Formula; Space group; Functional; K0 [GPa]
ordered Rb₀.₅Li₀.₅BH₄; Cmc2₁; r2SCAN; 16
Ba2CaMoO6; Fm-3m; r2SCAN; 123